Simulation summary

Calculations on Li$_6$UO$_6$ (hexalithium uranate) (R$\bar{3}$m) with r²SCAN+D4 yield a unit cell volume (hexagonal axes) of 442.4 Å³, a number of atoms in the cell of 39 and a volume per atom of 11.34 Å³.
With r²SCAN, we obtain for PaNF (R$\bar{3}$m) a unit cell volume (hexagonal axes) of 261.7 Å³ and a number of formula units Z of 6.
Calculations on BaPt2Ag2Au (Cccm) with GGA-PBEsol yield a unit cell volume of 487.5 Å³, a number of atoms in the cell of 24 and a volume per atom of 20.31 Å³.
Calculations on Y2BeTe4 (Pnma) with r²SCAN+rVV10 yield a unit cell volume of 898.5 Å³, a number of atoms in the cell of 28 and a volume per atom of 32.09 Å³.
Calculations on Cu3Au-type Pt$_3$Sn with r²SCAN+SOC yield a unit cell volume (4 atoms) of 65.13 Å³ and a volume per atom of 16.28 Å³.
With GFN1-xTB (tight binding), we obtain for HfGeSi4N8 (R3m) a unit cell volume (hexagonal axes, 42 atoms) of 405.7 Å³.
With r²SCAN, we obtain for PbAu3O6 (R-3) a unit cell volume (hexagonal axes) of 431.1 Å³ and a number of atoms in the cell of 30.
Calculations on FeC$_6$Sn$_2$N$_6$ (P$\bar{3}$) with rev-vdW-DF2 yield a unit cell volume of 233.0 Å³ and a number of formula units Z of 1.
Calculations on InAlN$_2$ (Pna2$_1$) with DFT-LDA yield a unit cell volume of 199.6 Å³, a number of atoms in the cell of 16 and a volume per atom of 12.48 Å³.
Calculations on CaLaCuGaO$_5$ (Cm) with r²SCAN yield a unit cell volume (Z = 4) of 468.7 Å³.
Calculations on Rb$_5$AgAs$_2$ (R$\bar{3}$m) with r²SCAN yield a unit cell volume (hexagonal axes, 24 atoms) of 870.7 Å³.
Calculations on FeAsO$_3$ (C2/m) with r²SCAN+U yield a unit cell volume of 358.4 Å³, a number of formula units Z of 4 and a volume per atom of 17.92 Å³.
With PET-OMAD-S (machine-learned potential), we obtain for Rb2NbCl6 (Fm-3m) a unit cell volume of 986.2 Å³ and a number of formula units Z of 4.
Calculations on Sr$_3$PbSe$_4$ (Cmmm) with r²SCAN+rVV10 yield a unit cell volume of 483.0 Å³ and a number of formula units Z of 2.
With r²SCAN, we obtain for In$_5$GaP$_4$Sb$_2$ (Cm) a unit cell volume (Z = 2) of 662.6 Å³ and a volume per atom of 27.61 Å³.
Calculations on CaZr$_2$Ir$_2$ (Fmmm) with r²SCAN (remark: doubtful) yield a unit cell volume of 449.1 Å³, a number of formula units Z of 4 and a volume per atom of 22.46 Å³.